Calculated properties

Q: What does DFT (r2SCAN) give for Sr7Ca5 (Cmmm)?
A: The nearest-neighbour spacing d(Ca–Ca) is 3.88 Å, the shortest Sr–Ca distance is 3.95 Å and the nearest-neighbour spacing d(Sr–Sr) is 4.12 Å.

Q: What does r2SCAN+rVV10 give for Bi2TlCs2 (C2/c)?
A: The shortest Tl–Bi distance is 3.14 Å and the shortest Cs–Bi distance is 3.89 Å.

Task: estimate the r2SCAN+U+rVV10 result for CsBaCo2Br8 (P-1).
Answer: shortest Co–Br distance 2.39 Å, shortest Ba–Br distance 3.21 Å and shortest Cs–Br distance 3.66 Å

Task: estimate the DFT (r2SCAN) result for Al2Pd4ZrHf (P-6m2).
Answer: shortest Pd–Al distance 2.57 Å, shortest Hf–Pd distance 2.84 Å and shortest Zr–Pd distance 2.85 Å

Q: What does r2SCAN+rVV10 give for MnY3K3S8 (R-3m)?
A: The shortest Mn–S distance is 2.45 Å, the shortest Y–S distance is 2.71 Å and the shortest K–S distance is 3.13 Å.

Q: What does r2SCAN+U+rVV10 give for CsErVBr6 (P312)?
A: The shortest V–Br distance is 2.66 Å, the shortest Er–Br distance is 2.76 Å and the shortest Cs–Br distance is 3.56 Å.

Task: estimate the DFT (r2SCAN) result for Rh2Zr3Hf (P4mm).
Answer: shortest Hf–Rh distance 2.82 Å and shortest Zr–Rh distance 2.84 Å

Task: estimate the r2SCAN+rVV10 result for RbSnAs (P3m1).
Answer: shortest Sn–As distance 2.73 Å and shortest Rb–As distance 3.39 Å

Task: estimate the DFT (r2SCAN) result for YRuIrSi2 (I-4m2).
Answer: shortest Ir–Si distance 2.38 Å, shortest Ru–Si distance 2.38 Å and shortest Y–Si distance 3.16 Å

Task: estimate the DFT (r2SCAN) result for Zn5Cu2Ni5 (C2/m).
Answer: shortest Ni–Zn distance 2.50 Å and shortest Ni–Cu distance 2.51 Å

Q: What does r2SCAN+U give for MoSr2O4 (Immm)?
A: The shortest Mo–O distance is 1.95 Å and the shortest Sr–O distance is 2.42 Å.

Q: What does DFT (r2SCAN) give for WO3 (Cmcm)?
A: The shortest W–O distance is 1.77 Å.

Task: estimate the DFT (r2SCAN) result for V12PdGe3 (Pmmm).
Answer: nearest-neighbour spacing d(V–V) 2.28 Å, shortest V–Ge distance 2.63 Å and shortest V–Pd distance 2.64 Å

Q: What does DFT (r2SCAN) give for Sn6PdCa2 (Amm2)?
A: The shortest Pd–Sn distance is 2.60 Å, the nearest-neighbour spacing d(Sn–Sn) is 2.84 Å and the shortest Ca–Sn distance is 3.28 Å.

Q: What does r2SCAN+rVV10 give for C9H8ClNO3 (P-1)?
A: The shortest C–Cl distance is 1.74 Å.

Task: estimate the r2SCAN+U result for CuBiTeO6 (P42nm).
Answer: shortest Te–O distance 1.92 Å, shortest Cu–O distance 2.03 Å and shortest Bi–O distance 2.16 Å

Q: What does DFT (r2SCAN) give for Fe5W (F-43m)?
A: The nearest-neighbour spacing d(Fe–Fe) is 2.36 Å and the shortest W–Fe distance is 2.77 Å.

Task: estimate the DFT (r2SCAN) result for PoO2 (Fm-3m).
Answer: shortest Po–O distance 2.36 Å

Task: estimate the DFT (r2SCAN) result for InMnTiHf (P4mm).
Answer: shortest Ti–Mn distance 2.63 Å, shortest Hf–Mn distance 2.83 Å and shortest Ti–In distance 2.94 Å

Q: What does DFT (r2SCAN) give for Mn2Y5C7 (Cmmm)?
A: The nearest-neighbour spacing d(C–C) is 1.34 Å, the shortest Mn–C distance is 2.05 Å and the shortest Y–C distance is 2.30 Å.

Task: estimate the DFT (r2SCAN) result for CuMgCa (P21/c).
Answer: nearest-neighbour spacing d(Cu–Cu) 2.46 Å, shortest Mg–Cu distance 2.75 Å and shortest Ca–Cu distance 3.01 Å

Q: What does r2SCAN+rVV10 give for C6H15BaO13P3 (P-1)?
A: The shortest H–O distance is 0.97 Å, the shortest H–C distance is 1.08 Å, the nearest-neighbour spacing d(C–C) is 1.39 Å, the shortest P–O distance is 1.48 Å and the shortest Ba–O distance is 2.63 Å.

Task: estimate the DFT (r2SCAN) result for In6PtSr (P4/mmm).
Answer: nearest-neighbour spacing d(In–In) 2.76 Å, shortest Pt–In distance 2.80 Å and shortest Sr–In distance 3.60 Å

Task: estimate the r2SCAN+U result for TlVS2O8 (R-3).
Answer: shortest S–O distance 1.45 Å, shortest V–O distance 2.01 Å and shortest Tl–O distance 2.96 Å

Q: What does DFT (r2SCAN) give for Ga2IrNiLa (I-4m2)?
A: The shortest Ir–Ga distance is 2.44 Å, the shortest Ni–Ga distance is 2.44 Å and the shortest La–Ga distance is 3.24 Å.

Task: estimate the DFT (r2SCAN) result for SnK4As2F14 (P-1).
Answer: shortest As–F distance 1.78 Å, shortest Sn–F distance 1.97 Å and shortest K–F distance 2.63 Å

Q: What does DFT (r2SCAN) give for MnSc2 (I4/mmm)?
A: The shortest Sc–Mn distance is 2.94 Å.

Q: What does DFT (r2SCAN) give for In2ZrHf3C2 (P3m1)?
A: The shortest Hf–C distance is 2.26 Å, the shortest Zr–C distance is 2.30 Å and the shortest Hf–In distance is 3.13 Å.

Task: estimate the DFT (r2SCAN) result for In3CoY3Ge2 (P-62m).
Answer: shortest Co–In distance 2.74 Å, shortest In–Ge distance 2.82 Å and shortest Y–Co distance 2.91 Å

Q: What does DFT (r2SCAN) give for PuHg2O5 (C2/c)?
A: The shortest Pu–O distance is 1.79 Å and the shortest Hg–O distance is 2.04 Å.

Task: estimate the DFT (r2SCAN) result for Ga3Rh4Cr (R-3m).
Answer: shortest Rh–Ga distance 2.53 Å and shortest Cr–Rh distance 2.63 Å

Task: estimate the DFT (r2SCAN) result for ZnNi6V (P4/mmm).
Answer: nearest-neighbour spacing d(Ni–Ni) 2.46 Å, shortest V–Ni distance 2.46 Å and shortest Ni–Zn distance 2.50 Å